BEEF-vdW predicts that the gallium aluminum phosphide Ga2Al3P5 (space group C2, No. 5) has a unit cell volume of 418.2 Å³, a number of formula units Z of 2 and a volume per atom of 20.91 Å³.